First-principles data

According to r2SCAN with HSE06 band edges, a B_Si center in β-Si3N4 (in the growth that favours it most) has an energy of defect formation with the Fermi level at the gap centre of 1.25 eV. According to r²SCAN, rhombohedral ZnInGaO4 [R3m, rhombohedral] (remark: signs depend on the cell's orientation) has a linear electrooptic coefficient r33 (ionic term) of -0.49 pm/V, a linear electrooptic coefficient r51 (ionic term) of -0.08 pm/V, a linear electrooptic coefficient r13 (ionic term) of -0.57 pm/V and a linear electrooptic coefficient r22 (ionic term) of -0.07 pm/V. According to r²SCAN, rhombohedral Zr2V2Co15 [R-3m, rhombohedral] has an E_form of -0.08 eV atom⁻¹. According to HSE06, TiSnO4 [Pca21] (2 + 2 superlattice) has an optical transition energy (median) of 8.478 eV. According to r²SCAN, YSc2AuO [P4/mmm] has a volume of 17.9 Å³/atom. According to PET-OMat-S+D3(BJ) (machine-learned potential), trigonal ordered Mg0.25Hg0.125Zn0.625S [P3m1, trigonal] (remark: without LO-TO splitting) has a highest-frequency Γ mode without LO–TO splitting of 400 cm^-1. At the r2SCAN+U level, ZnNi2O4 [I41/a] shows an E_above_hull of 0.0 meV per atom and a theoretical density of 5.95 g/cm3. At the r²SCAN level, rhombohedral Y3MgFe8 [R3m, rhombohedral] shows a 4d orbital population per Y atom (occupied states) of 2.5, an E_F-referenced center of mass of the occupied Y 4d partial DOS of -1.91 eV, a 3d orbital population per Fe atom (occupied states) of 6.8 and an E_F-referenced center of mass of the occupied Fe 3d partial DOS of -2.18 eV. At the r²SCAN level, LiAlSiO4·H2O [Pna21] shows a square root of the per-axis mean-square displacement (MSD) of Li at 0 K of 0.082 Å, a square root of the per-axis mean-square displacement (MSD) of Al at 0 K of 0.044 Å, a square root of the per-axis mean-square displacement (MSD) of H at 0 K of 0.166 Å, a square root of the per-axis mean-square displacement (MSD) of Si at 0 K of 0.042 Å and a square root of the per-axis mean-square displacement (MSD) of O at 0 K of 0.064 Å. At the r²SCAN level, a Ga_Co center in tetragonal V6MnCo [P4/mmm, tetragonal] (1 in 4) shows a substitutional energy of 0.19 eV. According to r²SCAN, orthorhombic YbRhIn [Pnma, orthorhombic] has a worst-axis resistivity scaling figure of merit ρ_0 × λ of 19.6 ×10⁻¹⁶ Ω m². At the r²SCAN level, trigonal RhCu3Al6 [P3m1, trigonal] shows a nearest-neighbour bond length d(Cu–Al) of 2.43 Å and a nearest-neighbour bond length d(Rh–Al) of 2.45 Å. According to r2SCAN shifted to the HSE06 gap + SOC, monoclinic Na3LaY2Te6 [C2/m, monoclinic] has a calculated absorption onset energy minus bandgap of 0.95 eV, a direct optical absorption onset E_onset at 10 μm⁻¹ of 2.73 eV, an absorption coefficient at 589 nm from direct transitions of 0.00 per μm and a η_max of an ideal 0.5 μm thick solar cell (direct transitions only) of 6.7 %. At the HSE06+D3(BJ) level, BiAsSe3 [R3m] (at 2 GPa) shows a calculated band-gap energy of 0.43 eV. At the HSE06 level, cubic Mn2CoGe [F-43m, cubic] (+1.5% uniaxial strain along [001]) shows a density of electronic states g(E) within roughly 0.2 eV on either side of the Fermi level of 0.167 states/eV per atom, a DOS spin polarization near E_F of 63.17 %, a maximum local spin moment of 3.985 μ_B, an E_strain of 0.456 meV per atom and a uniaxial stress σ (positive in tension) of 0.626 GPa. At the HSE06+D3 level, geikielite (MgTiO3) shows a net spin moment of 0.00 μ_B/atom. At the r²SCAN level, Ag3Ga6Al [P-3m1] shows a V_zz(Al) of -1.05 ×10²¹ V/m², an Al-site field-gradient asymmetry parameter of 0.00, a magnitude of the Al quadrupole coupling constant of 3.71 MHz and a maximum aluminum nuclear quadrupole resonance (NQR) frequency of 1.11 MHz. At the r2SCAN+rVV10 level, orthorhombic ordered Mg0.75Hg0.25O [Pmn21, orthorhombic] shows a bulk modulus B of 120 GPa. At the r²SCAN level, F on O's site next to a vacancy of Hf in HfSiO4 [I41/amd] (remark: F_O–v_Hf(-5) has rearranged away from the named sites; the host may rearrange around F_O–v_Hf(-5); F_O–v_Hf(-5) may not be converged) shows a transition level ε(3−/5−) measured from the VBM of 6.09 eV. At the r²SCAN level, tetragonal Ag2MgGaS4 [I-4, tetragonal] shows an E_F-referenced center of mass of the occupied S 3p partial DOS of -2.57 eV. According to r2SCAN+rVV10, monoclinic InSeCl [P21/c, monoclinic] has a nearest-neighbour bond length d(In–Se) of 2.61 Å and a nearest-neighbour bond length d(In–Cl) of 2.66 Å. At the HSE06 + SOC level, tetragonal Rh2MoO6 [P42/mnm, tetragonal] shows a carrier concentration n = p in the undoped material at 600 K of 5.4e+17 per cm³ and a carrier concentration n = p in the undoped material at 900 K of 8.1e+18 per cm³. At the r2SCAN+rVV10 level, thorium(IV) nitride (0001) covered by magnesium telluride (10-10) shows a work of interfacial separation of 0.794 J m-2, a smallest cross-interface atomic separation of 2.04 Å and an interface dipole potential of 1.02 eV. At the r2SCAN+rVV10 and r2SCAN level, Ag2BeSnSe4 [I-4] (remark: signs depend on the cell's orientation) shows a piezoelectric stress constant (e14) of 0.37 C m⁻², a piezoelectric stress constant (e15) of 0.00 C m⁻², a piezoelectric stress constant (e31) of 0.03 C m⁻² and a piezoelectric stress constant (e36) of 0.08 C m⁻².